- Fe2Pt3Cu2 (space group Cmmm): r²SCAN bandwidth of hyperbolic dispersion 0.00 eV, interband ε2 averaged over 800–2500 nm 42
- Ge2ReO6 (space group P-31m), transition: Néel: HSE06 fit to orders Curie–Weiss temperature ΘCW from a spin-model fit to HSE06 energies of magnetic orders -124 K
- WCo4Al3 (space group I4/mmm): SevenNet-l3i5 (machine-learned potential) single-crystal elastic constant C44 90.27 GPa, Voigt-Reuss-Hill Poisson ratio ν_VRH 0.413, polycrystalline longitudinal elastic wave velocity vl 5.482 km s⁻¹, aggregate shear-wave velocity VS 2.112 km s⁻¹, Debye temperature from elastic wave velocities 307.6 K
- Co9FeO20 (space group P-1): r²SCAN+U+rVV10 V/N 10 Å3/atom
- amorphous Ge18Te82: r²SCAN+rVV10 (remark: a learned potential made the glass) material density 5.471 g/cm³, tensile modulus 20.251 GPa, CN_avg 2.520, average bond length 2.732 angstrom, energy of formation 0.084 eV/atom
- ScPtCuIn (space group F-43m), at the lattice parameters of ScPtPdIn: optB88-vdW calculated E_gap 0.0 eV
- TlCl2 (space group I4_1/a), hole-type charge carriers: r²SCAN + SOC (remark: The holes are so heavy that they may hop rather than move in bands, which the calculation assumes) Seebeck coefficient (1e+18 cm⁻³ doping, 900 K) 817 μV/K, Seebeck coefficient (1e+19 cm⁻³ doping, 900 K) 619 μV/K, Seebeck coefficient (1e+20 cm⁻³ doping, 900 K) 420 μV/K, Seebeck coefficient (1e+21 cm⁻³ doping, 900 K) 223 μV/K
- Ta4MnNi (space group I422): r²SCAN average spin moment ms per Mn site including the moments it induces 1.41 Bohr magnetons
- IrLa on amorphous ZrO2: r²SCAN (remark: a learned potential made the glass) vacuum WF of the gate electrode with the dielectric removed 2.75 eV, rigid work of separation 3.29 J/m^2
- Y2B5 (space group C2/c): r²SCAN ⟨V_Bader⟩(Y) 16.3 Å3, ⟨V_Bader⟩(B) 11.1 Å3
- Li4MgSeO6 (space group C2): r²SCAN average Bader charge of Li 0.90 e, average Bader charge of Mg 1.75 e, average Bader charge of Se 2.85 e, average Bader charge of O -1.37 e
- ScMoGe (space group Pnma): r²SCAN calculated E_gap 0.0 eV
- InMoO4 (space group P2_1/c), at 300 kelvin: r²SCAN+U median mean free path of heat carriers 32 nm, median group velocity of heat-carrying phonons 2.8 km s⁻¹, median lifetime of heat-carrying phonons 9.3 ps
- C20H14BrClN2O2 (space group P-1): r²SCAN+rVV10 energy above the ground-state hull 299 meV/atom, cohesion energy 5.20 eV/atom, D_calc 1.68 g/cm³
- C6H18N16O6 (space group P-1): r²SCAN+rVV10 number of electrons in occupied 2p states per N atom 3.5, VBM-referenced center of mass of the occupied N 2p partial DOS -4.78 eV
- KMnW2O8 (space group C2/m): r²SCAN+U paramagnetic Curie–Weiss temperature -18 K